LaPdAu4 in #187 by r2SCAN => unscreened intraband plasma energy 4.62 eV, minimum unscreened ħω_p over polarizations 3.74 eV, lowest-energy plasmon 23.57 eV, plasmonic FOM (−Re ε/Im ε) at 633 nm 0.19, solar absorptivity of the opaque material 36 %, luminous transmittance of a 10 nm thick film 34 %
Sr2Au6Al3 in #167 by r2SCAN => unscreened intraband plasma energy 3.58 eV, minimum unscreened ħω_p over polarizations 3.21 eV, plasmonic FOM (−Re ε/Im ε) at 633 nm 0.51, solar absorptivity of the opaque material 36 %, luminous transmittance of a 10 nm thick film 29 %, hyperbolic spectral bandwidth Δ(ħω) 0.00 eV
neptunium hexaboride (NpB6) in #221 by r2SCAN => unscreened intraband plasma energy 2.24 eV, lowest-energy plasmon 18.57 eV, solar absorptivity of the opaque material 54 %, luminous transmittance of a 10 nm thick film 39 %, mean interband ε″ (800–2500 nm) 24
HfNbB3 in Cmcm by r2SCAN => unscreened intraband plasma energy 4.17 eV, minimum unscreened ħω_p over polarizations 3.89 eV, lowest-energy plasmon 22.45 eV, solar absorptivity of the opaque material 44 %, luminous transmittance of a 10 nm thick film 22 %, hyperbolic spectral bandwidth Δ(ħω) 0.00 eV
IrAgZn6 in #25 by r2SCAN => unscreened intraband plasma energy 5.92 eV, minimum unscreened ħω_p over polarizations 4.34 eV, lowest-energy plasmon 13.66 eV, plasmonic FOM (−Re ε/Im ε) at 633 nm 0.37, solar absorptivity of the opaque material 35 %, luminous transmittance of a 10 nm thick film 27 %
Nb14InSn in #65 by r2SCAN => unscreened intraband plasma energy 4.55 eV, minimum unscreened ħω_p over polarizations 3.89 eV, lowest-energy plasmon 20.28 eV, plasmonic FOM (−Re ε/Im ε) at 633 nm 0.34, solar absorptivity of the opaque material 35 %, luminous transmittance of a 10 nm thick film 20 %
CuInSn in #216 by r2SCAN => unscreened intraband plasma energy 7.66 eV, lowest-energy plasmon 13.04 eV, plasmonic FOM (−Re ε/Im ε) at 633 nm 0.96, solar absorptivity of the opaque material 25 %, luminous transmittance of a 10 nm thick film 12 %, mean interband ε″ (800–2500 nm) 19
CaPd2Al3 in #63 by r2SCAN => unscreened intraband plasma energy 4.44 eV, minimum unscreened ħω_p over polarizations 3.73 eV, lowest-energy plasmon 13.55 eV, plasmonic FOM (−Re ε/Im ε) at 633 nm 0.19, solar absorptivity of the opaque material 41 %, luminous transmittance of a 10 nm thick film 33 %